First-principles data

[DFT-r2SCAN] cubic KLiRbIrH6 (F-43m, No. 216): volume of the unit cell (40 atoms) = 567.8 Å³
[PET-OMat-S (machine-learned potential)] triclinic ordered Li3SbSe1.5S1.5 (P1, No. 1): volume of the unit cell (14 atoms) = 309.9 Å³, volume per atom = 22.13 Å³
[r2SCAN+rVV10] VBr4F6 (P21/c): volume of the unit cell (Z = 2) = 414.3 Å³
[DFT-r2SCAN] hexagonal VNiGe (P-6m2, No. 187): volume of the unit cell (3 atoms) = 37.95 Å³
[DFT-r2SCAN] DyRhGe2 (Immm): volume of the unit cell = 598.4 Å³, number of formula units Z = 8
[r2SCAN+rVV10] orthorhombic RhAs (Pnma, No. 62): volume of the unit cell (Z = 4) = 123.6 Å³
[PET-OMat-S+D3(BJ) (machine-learned potential)] GaSb3S3Te3 (Pm): volume of the unit cell (10 atoms) = 265.2 Å³
[SevenNet-0 (machine-learned potential)] tetragonal Sr2ZrRuO6 (P4/mmm, No. 123): volume of the unit cell (10 atoms) = 137.8 Å³
[r2SCAN+rVV10] orthorhombic Li5Sr2Al5 (Pmmm, No. 47): volume of the unit cell = 251.8 Å³, number of atoms in the cell = 12
[DFT-r2SCAN] tetragonal Ti3FeCo2 (P4/mmm, No. 123): volume of the unit cell = 79.80 Å³, number of formula units Z = 1
[PET-OMAD-S (machine-learned potential)] tetragonal GeZrO3 (P4mm, No. 99): volume of the unit cell (5 atoms) = 68.89 Å³, volume per atom = 13.78 Å³
[MACE-MPA-0 (machine-learned potential)] cubic BaZrO3: volume of the unit cell = 77.11 Å³, number of atoms in the cell = 5
[rigid-ion Morse (force field)] Ca2Ti2SnO8 (C2/m): volume of the unit cell = 341.4 Å³, number of formula units Z = 2
[DFT (LDA)] Ag3Cu2NiSb2 (R3m): volume of the unit cell (hexagonal axes) = 385.4 Å³, number of atoms in the cell = 24, volume per atom = 16.06 Å³
[r2SCANh] monoclinic CuVO4 (C2/c, No. 15): volume of the unit cell (Z = 4) = 296.6 Å³, volume per atom = 12.36 Å³
[DFT-r2SCAN] monoclinic Al3NbO4(PO4)2 (C2, No. 5): volume of the unit cell (36 atoms) = 507.2 Å³